DFT results

According to DFT-PBEsol, AlB$_{2}$N$_{3}$ in #8 has a unit-cell volume (12 atoms) of 103.8 Å³. According to r²SCAN+rVV10, CaICl in #31 has a unit-cell volume of 199.1 Å³ and a number of formula units Z of 2. According to rigid-ion Morse (force field), CoMgO$_{2}$ in #26 (remark: not the ground state) has a unit-cell volume (8 atoms) of 96.17 Å³. At the DFT-r2SCAN level, RhRu$_{2}$Ta$_{3}$ in #51 shows a unit-cell volume (12 atoms) of 189.2 Å³ and a volume per atom of 15.77 Å³. At the HSEsol level, CdKAs in #129 shows a unit-cell volume of 160.5 Å³ and a number of atoms in the cell of 6. At the MACE-MPA-0 (machine-learned potential) level, ε-FeSi-type NiSi shows a unit-cell volume of 89.62 Å³ and a number of atoms in the cell of 8. According to DFT-r2SCAN, NiAs-type NbS has a unit-cell volume (4 atoms) of 62.43 Å³ and a volume per atom of 15.61 Å³. According to GFN1-xTB (tight binding), SnGe7 in I-42m has a unit-cell volume of 401.8 Å³, a number of atoms in the cell of 16 and a volume per atom of 25.11 Å³. According to DFT-PBEsol, Zn$_{2}$NaRbP$_{2}$ in #164 has a unit-cell volume of 134.7 Å³, a number of atoms in the cell of 6 and a volume per atom of 22.45 Å³. At the PBE+D3 level, Rb2Zn3(SeO3)4 in P21/c shows a unit-cell volume (84 atoms) of 1478 Å³. At the DFT-PBEsol level, A15 V$_{3}$Ge shows a unit-cell volume of 104.2 Å³, a number of atoms in the cell of 8 and a volume per atom of 13.02 Å³. At the SevenNet-0 (machine-learned potential) level, In$_{3}$PtPd$_{2}$ in #164 shows a unit-cell volume of 109.1 Å³ and a number of formula units Z of 1. At the DFT-PBE level, PtRh3CuAl3 in P4mm shows a unit-cell volume of 109.0 Å³ and a number of formula units Z of 1. According to r²SCAN+rVV10, ZnTeO$_{4}$ in #14 has a unit-cell volume (12 atoms) of 133.9 Å³. According to MACE-MPA-0 (machine-learned potential), Co$_{6}$BSn$_{2}$ in #225 has a unit-cell volume of 434.0 Å³ and a number of atoms in the cell of 36. According to SevenNet-l3i5+D3(BJ) (machine-learned potential), Mg$_{2}$SSe in #160 has a unit-cell volume (hexagonal axes) of 288.1 Å³, a number of formula units Z of 3 and a volume per atom of 24.01 Å³.